When N substituting for Te (N(Te)) in Zn₅TeSe₄ (space group I4̄m2) is calculated with r2SCAN with HSE06 band edges, the (0/−) thermodynamic transition level above the valence band edge is 0.09 eV and the (0/−) thermodynamic transition level below the conduction band edge is 1.98 eV.

When Sr vacancy in Sr2V2O7 (space group C2/m) is calculated with r2SCAN with HSE06 band edges, the (−/2−) thermodynamic transition level above the valence band edge is 1.61 eV and the (−/2−) thermodynamic transition level below the conduction band edge is 3.28 eV.

When Si substituting for B (Si(B)) in CuBSeS (space group Cc) is calculated with DD-RSH-CAM, the (+/−) thermodynamic transition level above the valence band edge is 2.16 eV and the (+/−) thermodynamic transition level below the conduction band edge is 0.52 eV.

We ran HSE06 hybrid DFT on a Cu vacancy (V(Cu)) in Cu₂MgSnTe₄ (space group I4̄2m) and found that its (0/−) thermodynamic transition level above the valence band edge is 0.06 eV and its (0/−) thermodynamic transition level below the conduction band edge is 0.88 eV.

We ran HSE06 hybrid DFT on F substituting for S (F(S)) in Cu₂ZnSiSe₂S₂ (space group C2) and found that its (+/−) thermodynamic transition level above the valence band edge is 1.54 eV and its (+/−) thermodynamic transition level below the conduction band edge is 0.52 eV.

We ran HSE06 hybrid DFT on Cr substituting for Sr (Cr(Sr)) in Ba₂SrO₃ (space group Immm) and found that its (0/−) thermodynamic transition level above the valence band edge is 3.38 eV and its (0/−) thermodynamic transition level below the conduction band edge is 0.17 eV.

When a Ta antisite on the Sr site (Ta(Sr)) in Sr₄Ta₂O₉ (space group P6₃/m) (site 2b at 0 0 0) is calculated with HSE06 hybrid DFT (remark: further charges may be stable; From another starting structure this defect rearranged the whole cell, so a lower form exists, its energies are upper limits, and its levels may be wrong), the (3+/2+) thermodynamic transition level above the valence band edge is 4.17 eV, the (3+/2+) thermodynamic transition level below the conduction band edge is 1.72 eV, the (2+/+) thermodynamic transition level above the valence band edge is 4.54 eV, the (2+/+) thermodynamic transition level below the conduction band edge is 1.35 eV, the (+/−) thermodynamic transition level above the valence band edge is 4.99 eV and the (+/−) thermodynamic transition level below the conduction band edge is 0.90 eV.

We ran PBE0 on a H–O defect pair (Hᵢ–Oᵢ) in HfZrO₄ (space group Pc) (an ordered alloy) and found that its (+/−) thermodynamic transition level above the valence band edge is 2.36 eV and its (−/3−) thermodynamic transition level above the valence band edge is 4.59 eV.

When Li substituting for Mg (Li(Mg)) in MgHg₃S₄ (space group P4̄3m) is calculated with r2SCAN+rVV10 with HSE06 band edges (remark: further charges may be stable), the (+/−) thermodynamic transition level above the valence band edge is 0.36 eV and the (+/−) thermodynamic transition level below the conduction band edge is 1.01 eV.

We ran r2SCAN with HSE06 band edges on P substituting for S (P(S)) in CuNbS₃ (space group Pnma) (site 4c at 0.28 0.25 0.4) and found that its (0/−) thermodynamic transition level above the valence band edge is 0.04 eV and its (0/−) thermodynamic transition level below the conduction band edge is 0.97 eV.

When Si substituting for vanadium (Si(V)) in tetragonal scheelite BiVO₄ is calculated with r2SCAN with HSE06 band edges (remark: further charges may be stable), the (+/−) thermodynamic transition level above the valence band edge is 0.37 eV and the (+/−) thermodynamic transition level below the conduction band edge is 2.91 eV.

We ran r2SCAN with HSE06 band edges on a F vacancy (V(F)) in Ba₃AlF₉ (space group Pnma) (site 4c at 0.36 0.25 0.65) and found that its (+/0) thermodynamic transition level above the valence band edge is 6.67 eV, its (+/0) thermodynamic transition level below the conduction band edge is 2.28 eV, its (0/−) thermodynamic transition level above the valence band edge is 7.99 eV and its (0/−) thermodynamic transition level below the conduction band edge is 0.96 eV.

We ran r2SCAN with HSE06 band edges on a Si vacancy (V(Si)) in γ-Si₃N₄ (space group Fd3̄m) (site 16d at 0.5 0.5 0.5) and found that its (3−/4−) thermodynamic transition level above the valence band edge is 2.94 eV and its (3−/4−) thermodynamic transition level below the conduction band edge is 1.81 eV.

When Zr substituting for La (Zr(La)) in La₃BeAlS₇ (space group P6₃) is calculated with r2SCAN with HSE06 band edges, the (+/0) thermodynamic transition level above the valence band edge is 2.14 eV, the (+/0) thermodynamic transition level below the conduction band edge is 0.86 eV, the (0/−) thermodynamic transition level above the valence band edge is 2.77 eV and the (0/−) thermodynamic transition level below the conduction band edge is 0.24 eV.

When a H interstitial defect (Hᵢ) in stannite-type Ag₂ZnSnS₄ is calculated with HSE06 hybrid DFT, the (+/−) thermodynamic transition level above the valence band edge is 1.19 eV and the (+/−) thermodynamic transition level below the conduction band edge is 0.15 eV.

We ran PBE0 on a C–Cl defect pair (C(O)–Cl(O)) in m-ZrO₂ (remark: the host may rearrange around C_O–Cl_O(+7); C_O–Cl_O(+7) may not be converged; a level of C_O–Cl_O may be missing) and found that its (7+/4+) thermodynamic transition level above the valence band edge is 2.85 eV.